Calculated properties

K₃PbCu₂F₉ (space group P3̄m1) by hybrid DFT (HSE06) => sizes of the largest moments within atomic spheres (Cu) 0.85 μB
TlCeIn₂Cl₆ (space group R3) by hybrid DFT (HSE06) => sizes of the largest moments within atomic spheres (Ce) 0.98 μB
ZnCoTeO₆ (space group P3̄1c) by hybrid DFT (HSE06) => sizes of the largest moments within atomic spheres (Co) 0.98 μB
Tl₂CdFeCl₆ (space group P4mm) by hybrid DFT (HSE06) => sizes of the largest moments within atomic spheres (Fe) 3.59 μB